First-principles data

Formula  Space group  Theory  Result
monoclinic HfPb2 intermetallic  No. 11  hybrid DFT (HSE06)  unit cell volume 149.7 Å³; number of atoms in the cell 6
tetragonal KSc(C2O4)2·4H2O  No. 88  DFT (r2SCAN)  unit cell volume (Z = 4) 1066 Å³
Na2PbInBr5  Cmc21  r2SCAN+rVV10  unit cell volume (36 atoms) 1174 Å³; volume per atom 32.62 Å³
tetragonal RuAl5 intermetallic  No. 140  r2SCAN+rVV10  unit cell volume (24 atoms) 394.7 Å³